Computed values

Within r²SCAN, LiMg3(PO4)(P2O7) [Pnma] is found to have a hole eff. mass (a direction) of 5.9 mₑ, a m*h,b of 10 mₑ and a hole effective mass along [001] of 15 mₑ. PuZnCsTe3 [Cmcm] was studied in r2SCAN+rVV10, where its hole effective mass along [001] equals 0.22 mₑ, its hole eff. mass (a direction) equals 1.2 mₑ and its m*h,b equals 2.6 mₑ. PtSe2 [R-3m] was studied in r2SCAN+rVV10, where its ab-plane hole mass equals 1.4 mₑ and its hole effective mass along [001] equals 0.60 mₑ. Cu2Ca3Si4O14 [C2/c] was studied in r²SCAN, where its effective mass of holes at an angle of 11° to [10−1] equals 15 mₑ, its m*h,b equals 21 mₑ and its effective mass of holes at an angle of 22° to [101] equals 28 mₑ. NpPb2CsCl8 [P-1] was studied in r2SCAN+rVV10, where its hole effective mass along [1−10] equals 6.0 mₑ and its effective mass of holes at an angle of 3° to [110] equals 34 mₑ. Ge7Si9 [Pm] was studied in r²SCAN, where its m*h,b equals 0.15 mₑ, its hole eff. mass (a direction) equals 0.30 mₑ and its hole effective mass along [001] equals 0.98 mₑ. weberite-type InMgAg2F7 was studied in r²SCAN, where its m*h,b equals 26 mₑ and its hole eff. mass (a direction) equals 46 mₑ. Ce2NI3 [C2/m] was studied in r2SCAN+rVV10, where its m*h,b equals 6.1 mₑ. Within r2SCAN+rVV10, OsOF4 [P212121] is found to have a hole effective mass along [001] of 9.4 mₑ, a m*h,b of 12 mₑ and a hole eff. mass (a direction) of 20 mₑ. Lu2PbS4 [Pnma] was studied in r²SCAN, where its hole effective mass along [001] equals 0.81 mₑ, its m*h,b equals 1.2 mₑ and its hole eff. mass (a direction) equals 2.4 mₑ. SrCs2P2O7 [C2/c] was studied in r²SCAN, where its hole band mass in a direction inclined at 2° to [100] equals 7.5 mₑ, its m*h,b equals 9.1 mₑ and its hole effective mass at 2° from the normal to the ab plane equals 20 mₑ. Within r2SCAN+U, CaCrO5P [C2/c] is found to have a hole effective mass along [001] of 1.2 mₑ and an effective mass of holes normal to the (100) plane of 26 mₑ. HgTl2GeTe4 [I-42m] was studied in r2SCAN+rVV10, where its ab-plane hole mass equals 0.35 mₑ and its hole effective mass along [001] equals 1.6 mₑ. Within r²SCAN, RbBe4B3O9 [Pnma] is found to have a m*h,b of 5.8 mₑ, a hole effective mass along [001] of 6.7 mₑ and a hole eff. mass (a direction) of 14 mₑ. Within r²SCAN, RhCeSi [Pnma] is found to have a hole effective mass along [001] of 2.7 mₑ, a m*h,b of 3.6 mₑ and a hole eff. mass (a direction) of 3.9 mₑ. LaAu3F12 [R-3c] was studied in r²SCAN, where its ab-plane hole mass equals 18 mₑ and its hole effective mass along [001] equals 9.9 mₑ.